Computed values

Q: What does r²SCAN+U give for Co3Cr4P6O24 (No. 2)?
A: The unit-cell volume is 400.0 Å³, the number of atoms in the cell is 37 and the volume per atom is 10.81 Å³.

Task: estimate the PBEsol result for Ag3Pb (Pm-3m).
Answer: unit cell volume (Z = 1) 76.83 Å³ and volume per atom 19.21 Å³

Q: What does PBE give for Li3OCl (Pm-3m)?
A: The unit cell volume is 59.83 Å³ and the number of formula units Z is 1.

Q: What does rVV10 give for NbMoW2Se8 (Pmm2)?
A: The volume of the unit cell is 260.0 Å³, the number of atoms in the cell is 12 and the volume per atom is 21.67 Å³.

Q: What does PBE give for CrB-type SrSi?
A: The volume of the unit cell (Z = 4) is 221.8 Å³.

Q: What does PBE give for the Co-Cu-Al compound CoCuAl2 (No. 225)?
A: The unit cell volume is 199.8 Å³, the number of atoms in the cell is 16 and the volume per atom is 12.49 Å³.

Task: estimate the r2SCAN result for the Fe-Ir compound FeIr3 (No. 65).
Answer: unit-cell volume 110.6 Å³ and number of formula units Z 2

Q: What does r2SCAN give for TaNbW6 (Cmmm)?
A: The unit cell volume (16 atoms) is 261.1 Å³ and the volume per atom is 16.32 Å³.

Q: What does PBEsol give for the molybdenum vanadium selenide MoVSe4 (No. 7)?
A: The unit-cell volume is 236.4 Å³ and the number of formula units Z is 2.

Task: estimate the EAM (force field) result for Fe2Co3Ni3 (Pmmm).
Answer: cell volume (Z = 1) 89.40 Å³

Q: What does PBEsol give for the Zr-Cu compound Zr3Cu (No. 221)?
A: The cell volume V is 76.84 Å³ and the number of atoms in the cell is 4.

Task: estimate the r²SCAN+rVV10 result for Re2V4Si4O25 (No. 2).
Answer: volume of the conventional unit cell (35 atoms) 519.0 Å³

Q: What does r2SCAN give for the scandium niobium oxide ScNbO4 (No. 88)?
A: The unit cell volume is 570.7 Å³ and the number of formula units Z is 8.

Task: estimate the SevenNet-0 (machine-learned potential) result for LaNiAuGa (R3m).
Answer: cell volume V (hexagonal axes, Z = 3) 247.6 Å³ and volume per atom 20.64 Å³

Task: estimate the r2SCAN result for InSrGeH (No. 156).
Answer: cell volume V 87.79 Å³, number of atoms in the cell 4 and volume per atom 21.95 Å³

Task: estimate the PET-OMat-S+D3(BJ) (machine-learned potential) result for m-HfO2.
Answer: cell volume V 137.8 Å³ and number of formula units Z 4

Q: What does HSEsol give for the barium indium phosphide Ba3In2P4 (No. 15)?
A: The cell volume is 1054 Å³ and the number of formula units Z is 4.

Q: What does PET-OMAD-S+D3(BJ) (machine-learned potential) give for the zirconium molybdenum oxide ZrMo2O8 (No. 164)?
A: The unit cell volume is 173.4 Å³ and the number of atoms in the cell is 11.

Q: What does MS2 give for the lanthanum gold germanide La2AuGe (No. 225)?
A: The cell volume (Z = 4) is 417.5 Å³.

Q: What does optB88-vdW give for 1T-TiSe2?
A: The conventional cell volume is 67.16 Å³, the number of atoms in the cell is 3 and the volume per atom is 22.39 Å³.

Task: estimate the r2SCAN result for the hafnium palladium hydride Hf2PdH2 (No. 139).
Answer: volume of the unit cell (10 atoms) 124.7 Å³

Q: What does r2SCAN give for the lanthanum hafnium oxide LaHfO (No. 51)?
A: The unit cell volume (Z = 26) is 1475 Å³ and the volume per atom is 18.91 Å³.

Task: estimate the r²SCAN+rVV10 result for ordered IrTe1.5Se1.5 (No. 31).
Answer: volume of the conventional unit cell (16 atoms) 369.1 Å³ and volume per atom 23.07 Å³

Q: What does HSE06+D3 give for NbSe2Br2 (No. 12)?
A: The volume of the conventional unit cell is 482.0 Å³, the number of formula units Z is 4 and the volume per atom is 24.10 Å³.

Q: What does MEAM (force field) give for the V-Ni compound VNi (No. 141)?
A: The conventional cell volume is 100.5 Å³ and the number of atoms in the cell is 8.

Task: estimate the PBEsol result for Cu2As2O7 (C2/m).
Answer: unit cell volume (Z = 2) 274.8 Å³

Q: What does r2SCAN give for LaYAu2Ge2 (P-6m2)?
A: The cell volume (Z = 1) is 134.5 Å³.

Q: What does r2SCAN give for CuAg3O2 (R-3m)?
A: The cell volume (hexagonal axes, 18 atoms) is 298.1 Å³.

Task: estimate the r²SCAN+rVV10 result for C23H45N3O3 (No. 1).
Answer: unit cell volume 564.6 Å³ and number of atoms in the cell 74

Q: What does SevenNet-0 (machine-learned potential) give for SnIn2GeO6 (R3)?
A: The unit-cell volume (hexagonal axes, 30 atoms) is 400.1 Å³ and the volume per atom is 13.34 Å³.

Task: estimate the r²SCAN+SOC result for the indium gallium aluminum arsenide InGa5AlAs7 (No. 160).
Answer: unit cell volume (hexagonal axes, Z = 3) 989.2 Å³

Task: estimate the r2SCAN result for the chromium ruthenium rhodium antimonide CrRuRhSb (No. 216).
Answer: cell volume 242.7 Å³, number of formula units Z 4 and volume per atom 15.17 Å³